DFT results

r2SCAN gives a tetragonal AgIn2AsSe2(100) slab (I-4m2) (6.4 Å film) a mean distance to the nearest neighbour of 2.599 Å, a distance between the film's outermost nuclei of 4.878 Å and a shortest distance between two atoms of 2.535 Å.
r2SCAN predicts that CsCl-type CaHg (Pm-3m) has a states at the Fermi level of 0.54 per eV per atom.
r2SCAN+U gives monoclinic BaFeF5 (C2/c) a hole mass (at 3° from [10−1]) of 11 m_e and a hole mass (along b) of 14 m_e.
WC gives triclinic CsMgBeI5 (P1) a calculated band gap of 3.62 eV.
r2SCAN+U gives trigonal RbMo(SO4)2 (P-3) a highest phonon frequency of 1283 cm-1, a mean phonon frequency of 480 cm-1, a Debye temperature of the mean phonon frequency of 920 K, a widest phonon gap of 337 cm-1, a zero point energy of 89.2 meV/atom and an isochoric specific heat at 298 K of 0.529 J/(g K).
PBE0 predicts that a complex of an As atom occupying a Si lattice site and a Zr atom occupying a Si lattice site in quartz (silicon(IV) oxide) (P3221) (remark: the host may rearrange around As_Si–Zr_Si(-1)) has a binding energy (positive if they attract) (As_Si(-1) + Zr_Si(0) → As_Si–Zr_Si(-1)) of 1.00 eV.
r2SCAN gives Hf2CoCuSn2 (P3m1) an interband ε2 (3 eV) of 16 and an interband ε2 (5 eV) of 11.
r2SCAN gives orthorhombic Sr3Ga2Si2 (Immm) a volume of 26.9 Å³/atom.